Simulation summary

According to r²SCAN, Na<sub>2</sub>ThGeS<sub>4</sub> (P2/m) has a cell volume per atom of 23.3 Å3/atom. According to r²SCAN, CaAg<sub>2</sub>Au<sub>4</sub> (I4/mmm) has a cell volume per atom of 19.6 Å3/atom. According to BLYP+U, ordered MnAs<sub>2.5</sub>P<sub>1.5</sub> (P1) has a cell volume per atom of 19.1 Å3/atom. At the rVV10 level, Hf2Pt2Se7Te (P3m1) (at 2 GPa) shows a cell volume per atom of 23.6 Å3/atom.